Computed values

TlNbO(P2O7) (P21/c)
functional: r2SCAN
occupation n_6s per Tl atom: 1.9
occupied Tl 6s band center relative to the valence band maximum: -1.91 eV
occupation n_6p per Tl atom: 0.5
occupied Tl 6p band center relative to the valence band maximum: -2.80 eV
occupation n_4d per Nb atom: 2.6
occupied Nb 4d band center relative to the valence band maximum: -4.16 eV

Ta2MnFe(1 1 0) (Fm-3m), t_film = 4.3 Å
functional: PBEsol
γ_surf: 2.71 J/m2

UVSe3 (Pnma), temperature: 300 K
functional: r2SCAN
lattice contribution to the thermal conductivity: 1.9 W/mK
isotopically pure lattice thermal conductivity: 1.9 W/mK
lattice thermal conductivity at a crystallite size of 100 nm: 1.4 W/mK
thermal diffusivity of the lattice: 1.1 mm²/s
volumetric heat capacity at constant volume: 1.75 MJ/(m³ K)
anharmonic linewidth/frequency (heat-capacity-weighted, %): 1.5

CsY(SeO3)2 (Pa-3), temperature: 300 K
functional: r2SCAN
frequency at which the normalised accumulated lattice thermal conductivity for 100 nm crystallites reaches 50%: 37 1/cm
frequency at which the normalised accumulated lattice thermal conductivity for 100 nm crystallites reaches 90%: 162 1/cm

TaVO4 (P21/c), temperature: 600 K
functional: r2SCAN+U
frequency at which the normalised accumulated lattice thermal conductivity for 100 nm crystallites reaches 50%: 100 1/cm
frequency at which the normalised accumulated lattice thermal conductivity for 100 nm crystallites reaches 90%: 290 1/cm

K2Be2Si3O9 (P21/c)
functional: r2SCAN
energy above the convex hull: 0.0 meV per atom
cohesive energy (E_coh): 5.95 eV atom⁻¹
mass per unit volume: 2.63 g/cm3

NaCaVO4 (Cmcm)
functional: r2SCAN
pressure derivative of the highest mode frequency: 5.4 cm-1/GPa
−d ln ω_max/d ln V: 0.47
minimum of −∂ln ωi/∂ln V over modes with ωi ≥ 50 cm-1: -11.1
elastic bulk modulus: 80 GPa

Fe4O3F5 (Imm2)
functional: r2SCAN+U
electron effective mass along a: 8.1 m_e